Computed values

Compound  Symmetry  System  Method  Result
cubic WAl₃  Pm-3m, no. 221  on the lattice of TiAl3  PBEsol  minimum optical phonon frequency ω_min at the Γ point (imaginary modes negative) 176.9 cm^-1
tetragonal CaCu₄Ag₈  I4/mmm, no. 139  -  r²SCAN  electric field gradient Vzz at Ca -0.26 ×10²¹ V/m²; EFG asymmetry parameter η at the Ca site 0.00; modulus of the calcium nuclear quadrupole coupling e²Qq/h 0.260 MHz; highest nuclear quadrupole resonance frequency of calcium 0.056 MHz; electric field gradient Vzz at Cu -2.73 ×10²¹ V/m²; EFG asymmetry parameter η at the Cu site 0.92